Calculated properties

According to DFT-r2SCAN, CsNa2Bi (Pmmn) has a unit cell volume (Z = 2) of 329.6 Å³ and a volume per atom of 41.20 Å³.
At the DFT-r2SCAN level, B3Ga7 (C2/m) shows a cell volume (160 atoms) of 2618 Å³.
At the PET-MAD-S 1.6 (machine-learned potential) level, Ag4In4S6SeTe (P1) shows a conventional cell volume of 415.0 Å³ and a number of formula units Z of 1.
At the DFT-r2SCAN level, Li7Ag2 (P-31m) shows a cell volume V (Z = 1) of 158.3 Å³.
According to DFT-r2SCAN, BaZnGe (P63/mmc) has a unit-cell volume of 165.6 Å³ and a number of atoms in the cell of 6.
At the DFT-r2SCAN level, Co2Mn2OS3 (C2) shows a unit cell volume of 274.4 Å³ and a number of formula units Z of 2.
At the DFT-PBEsol level, AgHO6P2 (R32) shows a unit cell volume (hexagonal axes, Z = 3) of 238.8 Å³.
According to DFT (LDA), Ag2Cu2Pd3 (C2/m) has a unit cell volume (14 atoms) of 193.2 Å³.
According to DFT (LDA), SSeSr2 (P4/mmm) has a unit cell volume of 110.2 Å³ and a number of formula units Z of 1.
At the r2SCAN+D3(BJ) level, SbScSe3 (P21/m) shows a unit cell volume of 262.0 Å³ and a number of atoms in the cell of 10.
At the DFT-r2SCAN level, Cr (Fm-3m) shows a conventional cell volume (4 atoms) of 46.10 Å³.
According to DFT-PBEsol, Mg5Y (C2/m) has a unit cell volume (12 atoms) of 289.2 Å³.
At the DFT-r2SCAN level, Al6CuMn6Ru16SiV2 (Fm-3m) shows a volume of the unit cell (Z = 4) of 1672 Å³.
At the DFT-PBEsol level, AgLi2O4Sb (P-6m2) shows a unit cell volume (8 atoms) of 102.3 Å³.
At the DFT-PBEsol level, AlCuSSe (Pmm2) shows a volume of the unit cell of 78.41 Å³, a number of formula units Z of 1 and a volume per atom of 19.60 Å³.
According to DFT-r2SCAN, Nb2V4O9 (P3c1) has a volume of the conventional unit cell of 324.6 Å³ and a number of atoms in the cell of 30.